DFT results

Calculations on Sr2PrPaBi4 in P2/m with r2SCAN+rVV10 (remark: 4f levels left out) yield a formation energy relative to the convex hull of 12 meV/atom, a mass per unit volume of 8.04 g/cm3 and an E<sub>form</sub> (SOC) of -0.922 eV/atom.
Calculations on CsLiNbF6 in P312 with DFT-r2SCAN yield a formation energy relative to the convex hull of 46 meV/atom, a cohesive energy per atom of 4.79 eV/atom and a mass per unit volume of 3.48 g/cm3.
With r2SCAN+rVV10, we obtain for C<sub>15</sub>H<sub>11</sub>BrO in P-1 a formation energy relative to the convex hull of 209 meV/atom, a cohesive energy per atom of 5.23 eV/atom and a mass per unit volume of 1.68 g/cm3.
Calculations on Rb2Cu2Mo3O12 in C2/c with r2SCAN+U yield a formation energy relative to the convex hull of 13 meV/atom and a mass per unit volume of 3.91 g/cm3.
Calculations on the cesium yttrium mercury fluoride CsYHgF<sub>6</sub> in Imma with DFT-r2SCAN yield a formation energy relative to the convex hull of 99 meV/atom, a cohesive energy per atom of 4.30 eV/atom, a mass per unit volume of 4.58 g/cm3 and an E<sub>form</sub> (SOC) of -3.118 eV/atom.
Calculations on the rubidium zinc palladium fluoride Rb<sub>2</sub>ZnPdF<sub>6</sub> in Fm-3m with DFT-r2SCAN yield a formation energy relative to the convex hull of 13 meV/atom, a cohesive energy per atom of 3.70 eV/atom and a mass per unit volume of 5.08 g/cm3.
With DFT-r2SCAN, we obtain for Li3Bi2NpSe6 in C2/m a formation energy relative to the convex hull of 4 meV/atom, a cohesive energy per atom of 3.53 eV/atom, a mass per unit volume of 6.49 g/cm3 and an E<sub>form</sub> (SOC) of -1.062 eV/atom.
Calculations on d-type potassium copper fluoride with r2SCAN+U yield a formation energy relative to the convex hull of 0.0 meV/atom and a mass per unit volume of 3.98 g/cm3.